First-principles data

trigonal La2O2Se(0001) grown on rhombohedral Bi2Se3(0001) was studied in r²SCAN+rVV10, where its work of separation equals 0.44 J/m², its shortest distance across equals 3.38 Å and its interface dipole equals -0.18 eV.
Within r²SCAN+rVV10, SiO2(110) (I-42d) grown on monoclinic HfZrO4(001) [ferroelectric hafnia (100)] is found to have a work of separation of 3.20 J/m², a shortest distance across of 1.64 Å and an interface dipole of 1.35 eV.
Within r²SCAN+rVV10, cubic Al(100) grown on cubic PbTe(100) (remark: this method failed a lab check: work of separation) is found to have a work of separation of 0.679 J/m².
tetragonal SrAu2O4(100) grown on cubic ZnGa2O4(111) was studied in r²SCAN+rVV10, where its work of separation equals 2.01 J/m², its shortest distance across equals 1.83 Å and its interface dipole equals 1.09 eV.
tetragonal CsAgO(100) grown on orthorhombic LaYO3(110) was studied in r²SCAN+rVV10, where its work of separation equals 1.03 J/m², its shortest distance across equals 2.20 Å and its interface dipole equals -0.902 eV.
Co(0001) in contact with Ca-terminated CaZrO3(010) was studied in r²SCAN+rVV10 (remark: this method failed a lab check: a work of adhesion's change between two substrates), where its work of separation equals 1.56 J/m², its work of adhesion (at most twice the metal's surface energy) equals 1.56 J/m² and its contact angle equals 113 degrees.
Within r²SCAN+rVV10, tetragonal Sn(101) grown on orthorhombic PtSi(011), fit 2 is found to have a work of separation of 1.72 J/m², a shortest distance across of 2.74 Å and a contact potential of -0.566 eV.